1. Fe₂Pt₂NiPd in P1, No. 1: PBE volume of the unit cell 165.9 Å³, number of formula units Z 2
2. wolframite-type manganese(II) molybdate: HSE06 unit cell volume (Z = 2) 137.4 Å³
3. TeO₃ (tellurium(VI) oxide) in Pnnm, No. 58: rVV10 volume of the conventional unit cell 199.2 Å³, number of atoms in the cell 16
4. Ag3Hg in Pm-3m: PBE cell volume (4 atoms) 75.44 Å³
5. BaPbTi₂O₆ in I4mm, No. 107: r2SCAN+rVV10 unit cell volume (Z = 2) 254.0 Å³
6. Ti2TaN3 in Immm: r2SCAN unit-cell volume 118.7 Å³, number of formula units Z 2
7. CdAs in Pbca: PBE cell volume V (Z = 8) 394.1 Å³, volume per atom 24.63 Å³
8. In₂Ga₃AsSb₄ in R3m, No. 160: PET-OMat-S+D3(BJ) (machine-learned potential) unit cell volume (hexagonal axes) 899.1 Å³, number of formula units Z 3
9. Ti6TaSn in Amm2: r2SCAN unit cell volume 284.2 Å³, number of atoms in the cell 16
10. PbF₂ (plumbous fluoride) in Fm3̄m, No. 225: r2SCAN+rVV10 unit cell volume 205.1 Å³, number of atoms in the cell 12
11. D022 tantalum trialuminide in I4/mmm, No. 139: r2SCAN volume of the conventional unit cell 125.1 Å³, number of atoms in the cell 8
12. RbAu₃Si in R3m, No. 160: r2SCAN unit cell volume (hexagonal axes) 351.7 Å³, number of atoms in the cell 15
13. KMn₂N₂ in I4/mmm, No. 139: r2SCAN cell volume V 151.4 Å³, number of formula units Z 2
14. Pd₈Ge₂Sb in C2/m, No. 12: r2SCAN cell volume 346.3 Å³, number of formula units Z 2
15. dhcp aluminium: MACE-MPA-0 (machine-learned potential) unit cell volume 65.85 Å³, number of atoms in the cell 4, volume per atom 16.46 Å³
16. Ta₄W₅ in I4/mmm, No. 139: PBEsol unit-cell volume (Z = 2) 295.7 Å³, volume per atom 16.43 Å³
17. HfTiTe4 in P2/m: rVV10 volume of the unit cell (6 atoms) 178.1 Å³, volume per atom 29.68 Å³
18. NaPbSb in P6₃mc, No. 186: r2SCAN+rVV10 unit-cell volume 189.4 Å³, number of atoms in the cell 6
19. Cd₃Hg₃S₂Se₄ in P3m1, No. 156: HSE06 unit cell volume 337.5 Å³, number of formula units Z 1, volume per atom 28.12 Å³
20. NbOI₃ (niobium(V) oxytriiodide) in C2/m, No. 12: rVV10 unit cell volume 625.4 Å³, number of formula units Z 4
21. Janus SnSSe in P3m1: r2SCAN+D3(BJ) unit cell volume 73.69 Å³, number of formula units Z 1
22. TaCu₂ in Fd3̄m, No. 227: MACE-MPA-0 (machine-learned potential) unit cell volume (24 atoms) 328.0 Å³
23. Ga₂S₃ (digallium trisulfide) in Cmc2₁, No. 36: r2SCAN+rVV10 volume of the conventional unit cell 400.2 Å³, number of atoms in the cell 20
24. HfSi₆ in Cmcm, No. 63: r2SCAN cell volume V 2682 Å³, number of formula units Z 20
25. MoIr₄Al₅ in P4/mmm, No. 123: MACE-MPA-0 (machine-learned potential) volume of the conventional unit cell 137.6 Å³, number of formula units Z 1
26. chalcopyrite CuInS2 in I-42d: PET-OMAD-S (machine-learned potential) unit cell volume (Z = 4) 332.3 Å³
27. WCo₅ in P6̄2m, No. 189: mBEEF conventional cell volume (6 atoms) 66.46 Å³
28. TiSi3C4 in P3m1: LDA unit cell volume 86.30 Å³, number of formula units Z 1
29. Ti3Co4Ge4 in Immm: r2SCAN unit-cell volume (22 atoms) 301.2 Å³
30. Sr₂Au₆Pb in Fm3̄m, No. 225: PBEsol cell volume 864.4 Å³, number of formula units Z 4
31. Bi₄As₂Se₃ in P3̄m1, No. 164: vdW-DF3-opt2 unit cell volume 251.9 Å³, number of formula units Z 1
32. K₃WP₃ in P2₁3, No. 198: r2SCAN+rVV10 volume of the unit cell 838.3 Å³, number of formula units Z 4, volume per atom 29.94 Å³